Simulation summary

We ran DFT (r2SCAN) on tetragonal RhRb4TeCl12 in P4/mmm and found that its mean spins with what they induce (Rh) is 0.77 μB. We ran DFT (r2SCAN) on orthorhombic CoK2O3 in Cmcm and found that its mean spins with what they induce (Co) is 2.9 μB. We ran DFT (r2SCAN) on rhombohedral TiScAs2 in R-3m and found that its mean spins with what they induce (Ti) is 0.47 μB. We ran DFT (r2SCAN) on stannite-type SnCoCu2S4 and found that its mean spins with what they induce (Co) is 2.92 μB. We ran r2SCAN+U on monoclinic CoCu2B2O6 in P21/c and found that its mean spins with what they induce (Co) is 3 μB. We ran r2SCAN+U on rhombohedral Fe2Ra3O8 in R-3m and found that its mean spins with what they induce (Fe) is 3 μB. When NiMoO4·H2O in C2/c is calculated with r2SCAN+U, the mean spins with what they induce (Ni) is 2 μB. When trigonal CrTmTeO6 in P-31c is calculated with r2SCAN+U, the mean spins with what they induce (Cr) is 3 μB. We ran DFT (r2SCAN) on hexagonal Ir2TiBa3O9 in P63/mmc and found that its mean spins with what they induce (Ir) is 0.99 μB. When monoclinic CoNaF4 in P21/c is calculated with r2SCAN+U, the mean spins with what they induce (Co) is 4 μB. We ran DFT (r2SCAN) on tetragonal Al2Ni3V in P4/mmm and found that its mean spins with what they induce (V) is 2.3 μB. When tetragonal AgGdSe2 in I41md is calculated with r2SCAN+rVV10, the mean spins with what they induce (Gd) is 7 μB. When orthorhombic CrFeCa2O5 in Pnma is calculated with DFT (r2SCAN), the mean spins with what they induce (Fe) is 4.73 μB and the mean spins with what they induce (Cr) is 2.84 μB.